First-principles data

At the DFT (r2SCAN) level, Cd₃OsO₆ (space group Ia-3) shows a unit cell volume of 1060 Å³, a number of atoms in the cell of 80 and a volume per atom of 13.25 Å³.